DFT results

Hf3NbCN3 (Amm2); r2SCAN (remark: doubtful: two programs disagree under PBEsol); energy of formation: -1.57 eV/atom
Ga2Al2AsSb3 (Cm); PET-OMAD-S (machine-learned potential); volume: 27.4 Å³/atom
CsCuCdF6 (Imma); HSE06; calculated band gap: 3.10 eV
crystalline V3Ru on top of Al2O3, with 2 interfacial O atoms per nm²; r2SCAN (remark: a learned potential made the glass; this method failed its lab check); effective work function: 4.024 eV
ZrMnCo2Ir2Al2 (P-4m2); r2SCAN (remark: metallic, and in good metals electrons carry most of the heat); bulk over shear modulus: 2.04; longitudinal sound speed: 5.54 km/s; transverse sound speed: 3.02 km/s; mean sound speed: 3.36 km/s; Debye temperature: 417 K; minimum lattice thermal conductivity: 1.1 W/(m K)
NaLiTl2Cl8 (I-4); r2SCAN+rVV10; energy above hull: 37 meV/atom; cohesive energy: 2.80 eV/atom; density: 3.97 g/cm³; formation energy with spin-orbit coupling: -1.290 eV/atom
rhombohedral NaInSe2(10-14) on top of cubic Na2S(111); r2SCAN+rVV10 with HSE06 band edges; valence offset (film less substrate): -0.23 eV; conduction offset (film less substrate): -2.03 eV
BaCuSb3 (Cmcm); r2SCAN+rVV10; density: 6.78 g/cm³